{"formula": "sinoite (Si₂ON₂)", "xc": "r2SCAN+rVV10", "calculated Eg [eV]": 5.58}
{"formula": "monoclinic BaZrSi₂O₇ (100)", "sg": "P2₁/c", "case": "O termination above O and Si, from the bulk band edges", "xc": "hybrid DFT (HSE06)", "surface EA [eV]": 1.40}
{"formula": "cubic Fr₂TlAlF₆ (110)", "sg": "Fm3̄m", "case": "6.4 Å thick film", "xc": "HISS", "valence band maximum below the vacuum level [eV]": 7.93}
{"formula": "Sc₃Si₅/Si(111) interface, with segregated Be", "xc": "DFT (r2SCAN)", "interface energy per unit area [J m⁻²]": 0.54}
{"formula": "olivine-type NaLuSiO₄", "xc": "DFT (r2SCAN)", "rms displacement u_rms of Si along [100] at T = 298 K [Å]": 0.062, "u_rms(Si) along b at 298 K [Å]": 0.068, "root mean square atomic displacement (Si, ∥ c, 298 K) [Å]": 0.063, "rms displacement u_rms of O along [100] at T = 298 K [Å]": 0.081, "u_rms(O) along b at 298 K [Å]": 0.085, "root mean square atomic displacement (O, ∥ c, 298 K) [Å]": 0.080}
{"formula": "trigonal Mg₆Pd₂Zn", "sg": "P3̄m1", "xc": "DFT (r2SCAN)", "formation energy [eV per atom]": -0.35}
{"formula": "monoclinic CuAl", "sg": "Cm", "xc": "DFT (r2SCAN)", "C11 [GPa]": 204, "C12 [GPa]": 98.5, "C13 [GPa]": 87.2, "C22 [GPa]": 187, "C23 [GPa]": 92.1, "C33 [GPa]": 204}
{"formula": "CuIrTaO6", "sg": "P42nm", "xc": "r2SCAN shifted to the HSE06 gap", "calculated absorption onset energy minus bandgap [eV]": 0.05, "direct absorption onset at α = 10 μm⁻¹ [eV]": 1.59, "direct absorption coefficient at 589 nm [per μm]": 55, "limiting efficiency of a 0.5-micrometre-thick solar cell based on the direct absorption spectrum [%]": 30.5}
{"formula": "trigonal KLaSe₂", "sg": "P3̄m1", "xc": "DFT-PBEsol", "volume [Å³ per atom]": 32.0}
{"formula": "orthorhombic Ba₅Mg", "sg": "Cmmm", "xc": "DFT (r2SCAN)", "distance between the nearest barium and magnesium atoms [Å]": 3.89, "shortest Ba–Ba distance [Å]": 4.18}
{"formula": "monoclinic Cs₃CdPu₂S₆", "sg": "C2/m", "xc": "r2SCAN+rVV10", "⟨V_Bader⟩(Cs) [Å3]": 35.2, "⟨V_Bader⟩(Cd) [Å3]": 18.1, "⟨V_Bader⟩(Pu) [Å3]": 19.8, "⟨V_Bader⟩(S) [Å3]": 30.5}
{"formula": "rhombohedral KSrSCl", "sg": "R3m", "xc": "PET-OMat-S (machine-learned potential)", "min. optical phonon freq. at Γ (imag. as negative) [cm⁻¹]": 91.87, "direction-averaged lattice contribution to the thermal conductivity at 300 K [W m⁻¹ K⁻¹]": 2.044, "κ_lat ⊥ c at 300 K [W m⁻¹ K⁻¹]": 2.535, "lattice thermal conductivity in the c direction at 300 K [W m⁻¹ K⁻¹]": 1.064, "average lattice thermal conductivity of the isotopically pure crystal at 300 K [W m⁻¹ K⁻¹]": 2.060}
{"formula": "rhombohedral CoBO₃", "sg": "R3̄c", "case": "Co interstitial", "xc": "r2SCAN with HSE06 band edges", "remark": "further charges may be stable", "zero-phonon line for hole capture in charge state +1 [eV]": 1.78, "dFC (hole capture, initial charge state +1) [eV]": 0.45, "avg. phonon energy (h⁺ capture at q = +1) [meV]": 63, "classical energy barrier for hole capture by multiphonon emission at charge +1 [eV]": 0.98, "PL peak position for radiative hole capture by the +1 charge state [eV]": 1.33, "PL FWHM (300 K, hole capture, initial charge +1) [eV]": 0.43}
{"formula": "cubic NaGdCu₆O₈", "sg": "Pm3̄", "xc": "r2SCAN+U", "bulk modulus K [GPa]": 161}
{"formula": "trigonal YScNpO₆", "sg": "P3̄1c", "xc": "DFT (r2SCAN)", "conduction-band effective mass [m₀]": 22.00}
{"formula": "triclinic Gd₂Te₄SO₁₄", "sg": "P1̄", "xc": "DFT (r2SCAN)", "bulk-to-shear modulus ratio": 1.97, "speed of sound (longitudinal) [km s⁻¹]": 3.80, "transverse speed of sound [km s⁻¹]": 2.09, "mean sound velocity vm [km s⁻¹]": 2.33, "Debye temperature [K]": 283, "minimum lattice thermal conductivity [W m⁻¹ K⁻¹]": 0.74}